Calculated properties

According to HSE06, the inner-shell 4d5/2 electrons of Lu atoms in fergusonite LuNbO4 has an EB referred to the valence-band maximum (VBM) of 187.76 eV.